First-principles data

Within DFT-PBEsol, B1 MgTe is found to have a volume of the unit cell of 206.0 Å³ and a number of formula units Z of 4.
Within GFN1-xTB (tight binding), Pb5TeSe4 (P-1) is found to have a volume of the unit cell of 267.0 Å³, a number of formula units Z of 1 and a volume per atom of 26.70 Å³.
monoclinic LiB2N2 (C2/m, monoclinic) was studied in DFT (r2SCAN), where its volume of the unit cell equals 177.8 Å³ and its number of atoms in the cell equals 20.
Within DFT (r2SCAN), Mg2Rh2Ge (C2/m) is found to have a volume of the unit cell of 168.0 Å³ and a number of formula units Z of 2.
Within hybrid DFT (HSE06), rhombohedral silver yttrium telluride AgYTe2 (R3m, rhombohedral) is found to have a volume of the unit cell (hexagonal axes, Z = 3) of 450.3 Å³ and a volume per atom of 37.52 Å³.
Within DFT (r2SCAN), Mg3SeS2 (Pm) is found to have a volume of the unit cell of 284.8 Å³ and a number of formula units Z of 2.
tetragonal zirconium titanium nitride ZrTi2N3 (P4/mmm, tetragonal) was studied in DFT (r2SCAN), where its volume of the unit cell (Z = 2) equals 125.9 Å³.
monoclinic Bi4Sb4Se6TeS5 (Pm, monoclinic) was studied in PET-MAD-S 1.6+D3(BJ) (machine-learned potential), where its volume of the unit cell equals 545.2 Å³ and its number of formula units Z equals 1.
Within DFT (r2SCAN), Ba2ZnReO6 (Fm-3m) is found to have a volume of the unit cell (40 atoms) of 534.6 Å³ and a volume per atom of 13.37 Å³.
Within r2SCAN+rVV10, orthorhombic zirconium boride Zr3B4 (Immm, orthorhombic) is found to have a volume of the unit cell (14 atoms) of 169.0 Å³.
Within HSE06+D3, orthorhombic indium aluminum selenide InAlSe3 (Cmc2_1, orthorhombic) is found to have a volume of the unit cell (20 atoms) of 490.2 Å³ and a volume per atom of 24.51 Å³.
Within PET-OMAD-S (machine-learned potential), LaAg (R-3m) is found to have a volume of the unit cell (hexagonal axes) of 160.2 Å³, a number of atoms in the cell of 6 and a volume per atom of 26.70 Å³.